Q: What does TM give for the (100) surface of Na2HgSnSe4 (I-4) (16.8 Å thick film)?
A: The surface electron affinity is 4.2 eV.